At the r²SCAN level, ZrMgY2N [P4/mmm] shows a Drude plasma frequency of 3.28 eV, a root-mean-square Fermi velocity of 3.75 ×10⁵ m/s, a ρ0λ product of 18.7 ×10⁻¹⁶ Ω m², a minimum plasma frequency of 3.21 eV, a maximum Drude plasma frequency of 3.42 eV and an electrical resistivity times electron mean free path (ρ·λ) for transport along the best axis of 18.0 ×10⁻¹⁶ Ω m².

At the r²SCAN level, AuNiSb2 [P-3m1] shows a Drude plasma frequency of 5.95 eV, a root-mean-square Fermi velocity of 8.47 ×10⁵ m/s, a ρ0λ product of 12.2 ×10⁻¹⁶ Ω m², a minimum plasma frequency of 5.00 eV, a maximum Drude plasma frequency of 6.37 eV and an electrical resistivity times electron mean free path (ρ·λ) for transport along the best axis of 10.8 ×10⁻¹⁶ Ω m².